Computed values

B1 CTh; r2SCAN; bulk modulus K 139 GPa [measured: bulk modulus = 125 GPa]
AuCoMn4 (space group P42/mmc); r2SCAN; bulk modulus K 110 GPa
Ca3Mg2Fe(CO3)6 (space group P-1); r²SCAN+U; bulk modulus K 99 GPa
AgS (space group C2/c); PET-MAD-S 1.6 (machine-learned potential); bulk modulus K 43 GPa
CaGaSi (space group P-6m2); r2SCAN; bulk modulus K 64 GPa
AlCoO3 (space group R-3); r²SCAN+U; bulk modulus K 262 GPa
sphalerite-type CdSe; PET-MAD-S 1.6 (machine-learned potential); bulk modulus K 48 GPa [measured: CdSe (P63mc): bulk modulus = 53.2 GPa (ultrasonics)]
half-Heusler AsIrTi; PBEsol; bulk modulus K 186 GPa